Calculated properties

crystal	space group	theory	result
CaSeO2	P1	optB86b-vdW	conventional cell volume 194.0 Å³; number of atoms in the cell 12
Sr₃CaO₄	No. 65	DFT (r2SCAN)	conventional cell volume 261.3 Å³; number of formula units Z 2; volume per atom 16.33 Å³